Al2GaInSb4 [Pmm2, #25] was studied in PBE, where its mean bond length at the Al site for 4-fold coordination equals 2.708 Å.
InGaAl4N6 [Cm] was studied in PBEsol, where its mean bond length at the Al site for 4-fold coordination equals 1.916 Å.